Within r2SCAN, Y6In2C (Fm-3m) is found to have an imaginary part of the interband dielectric function at 0.5 eV of 31, an imaginary part of the interband dielectric function at 0.75 eV of 44, an imaginary part of the interband dielectric function at 1 eV of 17, an imaginary part of the interband dielectric function at 1.25 eV of 24, an imaginary part of the interband dielectric function at 1.5 eV of 22 and an imaginary part of the interband dielectric function at 2 eV of 16.
CoNi (R-3m) was studied in r2SCAN, where its imaginary part of the interband dielectric function at 0.5 eV equals 82, its imaginary part of the interband dielectric function at 0.75 eV equals 52, its imaginary part of the interband dielectric function at 1 eV equals 34, its imaginary part of the interband dielectric function at 1.25 eV equals 29, its imaginary part of the interband dielectric function at 1.5 eV equals 24 and its imaginary part of the interband dielectric function at 2 eV equals 20.
La4Sb2PS (P2/m) was studied in r2SCAN+rVV10, where its imaginary part of the interband dielectric function at 0.5 eV equals 0.87, its imaginary part of the interband dielectric function at 0.75 eV equals 0.43, its imaginary part of the interband dielectric function at 1 eV equals 0.98, its imaginary part of the interband dielectric function at 1.25 eV equals 3.1, its imaginary part of the interband dielectric function at 1.5 eV equals 6.3 and its imaginary part of the interband dielectric function at 2 eV equals 7.1.
Hf4RhZn (P4/mmm) was studied in r2SCAN, where its imaginary part of the interband dielectric function at 3 eV equals 17 and its imaginary part of the interband dielectric function at 5 eV equals 9.2.